Computed values

Within r²SCAN+SOC, V5CrRu6 (Cmmm) is found to have a spin magnetization of 0.43 T.
NbV2Sn (Ama2) was studied in r²SCAN+SOC, where its spin magnetization equals 0.18 T.
Within r²SCAN+SOC, HfFeCo (Imma) is found to have a spin magnetization of 0.81 T.
Within r²SCAN+SOC, NiPd2 (I4/mmm) is found to have a spin magnetization of 0.48 T.
Zr3Fe8Co (R3m) was studied in r²SCAN+SOC, where its spin magnetization equals 1.22 T.
Within r²SCAN+SOC, FePdAgAu (P4mm) is found to have a spin magnetization of 0.65 T.
Within r²SCAN+SOC, Ta4Co2N (Fd-3m) is found to have a spin magnetization of 0.36 T.
Within r²SCAN+SOC, Pd12Pt3Zn (P4/mmm) is found to have a spin magnetization of 0.15 T.
Within r²SCAN+SOC, C4H14MnN8O6 (P-1) is found to have a spin magnetization of 0.19 T.
Within r²SCAN+SOC, Zn2Mn(PO4)2 (P-1) is found to have a spin magnetization of 0.39 T.
Mn3Ni12Cu (P4/mmm) was studied in r²SCAN+SOC, where its spin magnetization equals 1.22 T.
V3Fe4Ga (R-3m) was studied in r²SCAN+SOC, where its spin magnetization equals 0.56 T.
Within r²SCAN+SOC, Ba2ZrVS6 (Fm-3m) is found to have a spin magnetization of 0.05 T.
Within r²SCAN+SOC, ScCrTaO6 (P42nm) is found to have a spin magnetization of 0.23 T.
Within r²SCAN+SOC, Ni14RuCu (Amm2) is found to have a spin magnetization of 0.77 T.
FeNi3Pt4 (I4/mmm) was studied in r²SCAN+SOC, where its spin magnetization equals 0.84 T.
Fe5C2 (C2/c) was studied in r²SCAN+SOC, where its spin magnetization equals 2.01 T.
Mn2Co4Ga2C (I4/mmm) was studied in r²SCAN+SOC, where its spin magnetization equals 1.15 T.
Na5CrCl8 (Cmmm) was studied in r²SCAN+SOC, where its spin magnetization equals 0.11 T.
Within r²SCAN+SOC, Fe2Ni6Ge (C2/m) is found to have a spin magnetization of 1.11 T.
Co2AgZn3 (Cmmm) was studied in r²SCAN+SOC, where its spin magnetization equals 0.45 T.
Within r²SCAN+SOC, Cd2PaVO6 (R3) is found to have a spin magnetization of 0.18 T.
Within r²SCAN+SOC, CrRh4Ir (Cmmm) is found to have a spin magnetization of 0.13 T.
Cr2Co3Ir3 (Amm2) was studied in r²SCAN+SOC, where its spin magnetization equals 0.15 T.
Within r²SCAN+SOC, AlVO3 (Pnma) is found to have a spin magnetization of 0.52 T.
Within r²SCAN+SOC, VFe2Co (F-43m) is found to have a spin magnetization of 1.42 T.
Mn2NbAl (Fm-3m) was studied in r²SCAN+SOC, where its spin magnetization equals 1.02 T.
Fe7Co (Immm) was studied in r²SCAN+SOC, where its spin magnetization equals 2.54 T.
Within r²SCAN+SOC, FeNi6Ag (P4/mmm) is found to have a spin magnetization of 0.88 T.
MgNiPd14 (Amm2) was studied in r²SCAN+SOC, where its spin magnetization equals 0.25 T.
Within r²SCAN+SOC, Ti3MnPd12 (P4/mmm) is found to have a spin magnetization of 0.22 T.
Within r²SCAN+SOC, Mn4Fe2Ga3 (P-3m1) is found to have a spin magnetization of 1.81 T.